SrAg2SiTe3Se in P1 by HSE06 -> unit cell volume 240.5 Å³, number of atoms in the cell 8